| Compound | Space group | System | Method | Result |
|---|---|---|---|---|
| BaVOF4 | Fdd2 | - | r²SCAN+U | CBM effective mass 23.00 mₑ |
| Sc₃RhGa₃Sn₂ | P6̄2m | - | DFT (r2SCAN) | unscreened free-carrier plasma energy ħω_p 2.97 eV; lowest plasmon energy ħω_pl 14.75 eV; fraction of incident sunlight absorbed by an opaque specimen 49 %; visible light transmittance of a 10 nm film 21 %; hyperbolic bandwidth 0.00 eV; absorptive part ε2 of the interband dielectric function averaged from 800 to 2500 nm 17 |
| GaAl₂P₃ | Cc | gallium antisite on the aluminum site (Ga_Al), Wyckoff site 4a, (x, y, z) = (0.5, 0.08, 0.5), atomic chemical potentials minimizing the defect formation energy | r²SCAN with HSE06 band edges | formation energy (charge 0, Fermi level at VBM) 0.00 eV |
| K₃La₂ScTe₆ | C2/m | - | r²SCAN+rVV10 | NN Sc–Te separation 3.00 angstrom; NN La–Te separation 3.22 angstrom; NN K–Te separation 3.45 angstrom |
| HfSe₃ (hafnium triselenide) | P2₁/m | nanosheet, 1-layer slab | r²SCAN+D3(BJ) | surface ionization potential (IP) 5.59 eV |
| Tl2BaMnCl6 | P21/c | - | r²SCAN+U+rVV10 | atomic volume 29.3 Å³ per atom |
| PbGe₂Te₃ | Cm | (001) in-plane biaxial strain of +2% | DFT (r2SCAN) | energy relative to the unstrained structure 3.467 meV atom⁻¹; mean biaxial stress (tension positive) 0.865 GPa |
| CaLaFeWO₆ | P1 | - | r²SCAN+U | single-crystal elastic constant C44 66.5 GPa; single-crystal elastic constant C55 54.0 GPa; single-crystal elastic constant C66 58.3 GPa; single-crystal elastic constant C14 -2.7 GPa; single-crystal elastic constant C15 13.0 GPa; single-crystal elastic constant C16 12.1 GPa |